At the r²SCAN level, the scandium aluminum antimonide Sc10Al3Sb3 (P-62m, No. 189) shows a cell volume of 357.9 Å³ and a number of atoms in the cell of 16.

According to r²SCAN, the palladium silicide PdSi9 (I-4m2, No. 119) has a cell volume (Z = 8) of 1560 Å³.

At the r2SCAN+rVV10 level, TaPb4Se2 (P3m1) shows a cell volume of 187.7 Å³ and a number of atoms in the cell of 7.

According to r2SCAN+rVV10, BaSrZrSnO6 (P4/nmm, No. 129) has a cell volume of 281.2 Å³ and a number of atoms in the cell of 20.

According to r²SCAN, the sodium molybdenum selenide Na4MoSe5 (P-1, No. 2) has a cell volume of 582.6 Å³ and a number of atoms in the cell of 20.

According to PET-OMAD-S (machine-learned potential), CsRbBi3 intermetallic (Fmmm, No. 69) has a cell volume (40 atoms) of 1818 Å³ and a volume per atom of 45.45 Å³.

According to PBEsol, cubic Cs2AgTlCl6 has a cell volume (Z = 4) of 1150 Å³.

According to r²SCAN, Si2O3Cl2 (I213, No. 199) has a cell volume (28 atoms) of 623.0 Å³.

According to PBEsol, the beryllium silver hafnium sulfide BeAg2HfS4 (I-42m, No. 121) has a cell volume (16 atoms) of 326.7 Å³.

At the HSE06 level, Al2B2AsBi3 (C2, No. 5) shows a cell volume of 375.1 Å³ and a number of atoms in the cell of 16.

According to r²SCAN, cadmium diarsenide (CdAs2) (I4122, No. 98) has a cell volume of 305.2 Å³, a number of atoms in the cell of 12 and a volume per atom of 25.43 Å³.

According to r²SCAN, magnesium aluminate (MgAl2O4) (P3m1, No. 156) has a cell volume of 396.1 Å³ and a number of formula units Z of 6.

At the PET-OMAD-S (machine-learned potential) level, Sc4Sb4SeS3 (I4mm, No. 107) shows a cell volume of 512.9 Å³ and a number of formula units Z of 2.

At the HSE06 level, Mg2Hg2S3Se (R3m, No. 160) shows a cell volume (hexagonal axes) of 603.1 Å³ and a number of formula units Z of 3.

At the r²SCAN level, SrPdSiGe2 (Fmm2, No. 42) shows a cell volume of 398.0 Å³, a number of formula units Z of 4 and a volume per atom of 19.90 Å³.

At the PBEsol level, Pd5Sn intermetallic (R32, No. 155) shows a cell volume (hexagonal axes, 18 atoms) of 275.2 Å³.

At the PBE level, the scandium iron phosphide ScFe2P2 (P4/nmm, No. 129) shows a cell volume of 130.7 Å³ and a number of atoms in the cell of 10.

At the PET-OMAD-S (machine-learned potential) level, Pt3AuZn2 intermetallic (P4/mmm, No. 123) shows a cell volume of 87.56 Å³, a number of atoms in the cell of 6 and a volume per atom of 14.59 Å³.

According to PBEsol, Sn2CSi5 (Cm, No. 8) has a cell volume (16 atoms) of 316.6 Å³ and a volume per atom of 19.78 Å³.

At the r²SCAN level, La3Ir2Zn intermetallic (Pnma, No. 62) shows a cell volume of 610.1 Å³, a number of formula units Z of 4 and a volume per atom of 25.42 Å³.

According to LDA, CFN (I4mm, No. 107) has a cell volume (6 atoms) of 85.81 Å³.

According to PBEsol, yttrium orthoaluminate (YAlO3) (Pnma, No. 62) has a cell volume (Z = 4) of 203.0 Å³.

At the r2SCANh level, CaMg2Zn3P4 (P-3m1) shows a cell volume of 187.2 Å³, a number of formula units Z of 1 and a volume per atom of 18.72 Å³.

According to r²SCAN, YFeCo3Ni intermetallic (P-6m2, No. 187) has a cell volume (Z = 3) of 250.9 Å³.